{"compound": "HO5STl", "space_group": "P1, triclinic", "method": "r2SCAN", "E_form [eV atom⁻¹]": -1.2}